Calculated properties

LDA gives trigonal ScGe2BiSe5 (P3m1) a D(E) averaged from about 0.2 eV below to about 0.2 eV above EF of 0.257 states/eV per atom.
r2SCANh predicts that rhombohedral AlZnAsS (R3m) has a formation energy of -0.84 eV atom⁻¹.
r²SCAN predicts that triclinic Y13La3O24 (P1) (remark: signs depend on the cell's orientation) has a piezoelectric tensor component e31 of -0.05 C/m2, a piezoelectric tensor component e32 of -0.07 C/m2, a piezoelectric tensor component e33 of -0.14 C/m2, a piezoelectric tensor component e34 of 0.01 C/m2, a piezoelectric tensor component e35 of 0.01 C/m2 and a piezoelectric tensor component e36 of -0.02 C/m2.
r2SCAN+rVV10 with HSE06 band edges predicts that a substitutional In impurity at the Cd site in orthorhombic Cd4SeS3 (Pmn2_1) (site 4b at 0.24 0.66 0.98) has a (1+/0) defect level above the top of the valence band of 2.02 eV and a (1+/0) defect level below the bottom of the conduction band of 0.03 eV.